DFT results

Mn<sub>4</sub>O<sub>12</sub>P<sub>3</sub> (space group #9) by r2SCAN+U => distance to the convex hull 12 meV atom⁻¹, density ρ 3.72 g/cm3
CaLaO2(O2) (space group Cm) by r2SCAN => distance to the convex hull 113 meV atom⁻¹, cohesive energy (E<sub>coh</sub>) 5.43 eV per atom, density ρ 4.37 g/cm3